formula & symmetry & functional & remark & net magnetic moment [μB/formula unit] \\
\hline
tetragonal Zr₂VNiGe₂ & P4̄m2 & GGA-PBEsol & another spin order may be lower & 0.94 \\